VSe in P63/mmc
functional: r²SCAN shifted to the HSE06 gap
onset of direct absorption at 1 per μm: 3.01 eV
calculated onset above band gap: 0.31 eV
onset of direct absorption at 10 per μm: 3.08 eV
direct absorption at 589 nm: 0.00 per μm
efficiency of an ideal solar cell 0.5 μm thick by direct absorption: 4.0 %

Cs$_{2}$Tl$_{3}$Pb in C2/c
functional: r²SCAN
formation energy: -0.20 eV/atom